DFT results

Ba₃Co₁₀O₁₇ (R3̄m, No. 166), V(O)⁰ defect, Wyckoff position 9e at (0.5, 0, 0), O-rich limit / r²SCAN+U / formation energy of the unrelaxed defect 1.81 eV / change in total magnetic moment 1.3 μB
Pr3Pd6Sb5 (Pmmn), neutral Pd vacancy, site 2b at 0.25 0.75 0.48, Pd-rich / DFT-r2SCAN / formation energy of the unrelaxed defect 0.95 eV / net magnetic moment change without the 4f contribution 0.0 μB
Ba₃P₄ (Fdd2, No. 43), V(Ba)⁰ defect, Wyckoff 8a, (x, y, z) = (0, 0, 0), Ba-rich chemical potentials / r²SCAN+rVV10 / formation energy of the unrelaxed defect 4.82 eV
AlB2-type NbB₂, V(Nb)⁰ defect, niobium-rich environment / DFT-r2SCAN / formation energy of the unrelaxed defect 1.52 eV / change in total magnetic moment 0.0 μB
YTi₂Ga₄ (I4/mmm, No. 139), V(Ga)⁰ defect, gallium-rich environment / DFT-r2SCAN / formation energy of the unrelaxed defect 2.29 eV / change in total magnetic moment 0.0 μB
C15 TaV2 (Fd-3m), neutral Ta vacancy, Ta-rich / DFT-r2SCAN / formation energy of the unrelaxed defect 5.99 eV
Na₄Ag₂BiP (Amm2, No. 38), V(P)⁰ defect, phosphorus-rich environment / DFT-r2SCAN / formation energy of the unrelaxed defect 2.60 eV
ScFe6Ga6 (Immm), neutral Ga vacancy, site 4g at 0 0.33 0, Ga-rich / DFT-r2SCAN / formation energy of the unrelaxed defect 2.26 eV / change in total magnetic moment 0.2 μB
ZnC₄O₄·2H₂O (C2/c, No. 15), V(H)⁰ defect, 8f site at (0.03, 0.19, 0.94), H-rich conditions / DFT-r2SCAN / formation energy of the unrelaxed defect 3.29 eV / change in total magnetic moment 1 μB
TiW (Amm2, No. 38), V(Ti)⁰ defect, titanium-rich environment, lattice site 4d at (x, y, z) = (0, 0.23, 0.74) / DFT-r2SCAN / formation energy of the unrelaxed defect 3.43 eV / change in total magnetic moment 0.0 μB
IrAg₂Zn₃ (Cmmm, No. 65), V(Zn)⁰ defect, Zn-rich growth conditions, 4l position at fractional coordinates 0, 0.5, 0.24 / DFT-r2SCAN / formation energy of the unrelaxed defect 1.26 eV / change in total magnetic moment 0.0 μB
ordered Hf₀.₅Ti₀.₅N (I4₁/amd, No. 141), V(N)⁰ defect, nitrogen-rich environment / DFT-r2SCAN / formation energy of the unrelaxed defect 3.49 eV / change in total magnetic moment 0.0 μB
CoIr₇ (Fm3̄m, No. 225), V(Ir)⁰ defect, 24d (0, 0.25, 0.25), Ir-rich chemical potentials / DFT-r2SCAN / formation energy of the unrelaxed defect 2.20 eV / change in total magnetic moment 0.3 μB